Computed values

| compound | symmetry | functional | avg. distance from Au to its 12 NNs [Å] | avg. distance from Ag to its 12 NNs [Å] |
|---|---|---|---|---|
| Mg2Pd5Ag2Au3 | C2/m, no. 12 | DFT (r2SCAN) | 2.837 | 2.844 |